Computed values

rVV10 run on AlNb2C MAX phase finished: unit-cell volume (Z = 2) = 118.8 Å³
r2SCAN run on NbTa2C2 [C2/c] finished: unit cell volume (Z = 4) = 259.0 Å³
LDA run on W2RuN [P-6m2] finished: unit cell volume (Z = 1) = 48.94 Å³
r2SCAN run on alpha-AlLi5O4 finished: cell volume (80 atoms) = 732.8 Å³